DFT results

| crystal | space group | functional | volume of the conventional unit cell [Å³] | number of formula units Z |
|---|---|---|---|---|
| KMo3Se9 | P1 | r²SCAN+rVV10 | 315.5 | 1 |